Simulation summary

Within DFT-PBEsol, orthorhombic Pd3Sn in Pmmn is found to have a unit cell volume of 125.4 Å³ and a number of formula units Z of 2.
Within PET-MAD-S 1.6 (machine-learned potential), Sn2Si3 in Cm is found to have a unit cell volume of 512.2 Å³, a number of formula units Z of 4 and a volume per atom of 25.61 Å³.
Within DFT-PBEsol, orthorhombic CrIr2 in Cmcm is found to have a cell volume V (Z = 4) of 157.5 Å³.
tetragonal WTeMo2O12 in P4 was studied in DFT (r2SCAN), where its volume of the conventional unit cell equals 210.6 Å³ and its number of formula units Z equals 1.
monoclinic Sb3AsS6 in P2_1/m was studied in rev-vdW-DF2, where its cell volume V equals 488.8 Å³ and its number of formula units Z equals 2.
Within rVV10, orthorhombic AgMg3Zn2 in Amm2 is found to have a cell volume V (12 atoms) of 219.6 Å³.
Within MACE-MPA-0 (machine-learned potential), tetragonal CrAu2Ni in I-4m2 is found to have a cell volume V (Z = 2) of 123.7 Å³.
Within DFT-PBEsol, tetragonal barium tungstate in I4_1/amd is found to have a conventional cell volume (24 atoms) of 454.8 Å³ and a volume per atom of 18.95 Å³.